Cu₂GaY₄Zn [R-3m], Zn_Y⁰ defect (next to 4 Cu, 3 Ga and 1 Zn), 32-atom cell by DFT-PBEsol → electronic density of states near the Fermi level (within about 0.4 eV) 0.795 states/eV per atom
GaMgPd₄Zn₂ [Amm2] by DFT-PBEsol (remark: doubtful: it relaxed to a cell whose proportions differ from the given one's by over 8%) → electronic density of states near the Fermi level (within about 0.4 eV) 0.293 states/eV per atom, ΔE relative to the P4/mmm configuration 4.292 meV per atom